First-principles data

Hf5Mo [Cmmm], on the lattice of Ta5Mo | PBEsol+DMFT | Sommerfeld constant 16.566 mJ/(mol K²)
Ta₂FeCoCu₄ [No. 65] | PBEsol+DMFT | Sommerfeld constant 9.880 mJ/(mol K²)